Calculated properties

| Crystal | Symmetry | Case | Theory | Remark | Dissolution energy at saturation [eV] | Solute relaxation volume [Å³ per solute atom] |
|---|---|---|---|---|---|---|
| orthorhombic DyFeC₂ | Amm2 | Si in dilute solid solution | DFT (r2SCAN) | it replaces Fe | 2.07 | -1.7 |